DFT results

* Rb4CuAsBr3 (P-6m2): PET-OMat-S (machine-learned potential) volume of the unit cell 394.4 Å³, number of atoms in the cell 9
* hexagonal MoWS2Se2 (P-6m2, hexagonal): r2SCAN+D3(BJ) volume of the unit cell 114.9 Å³, number of formula units Z 1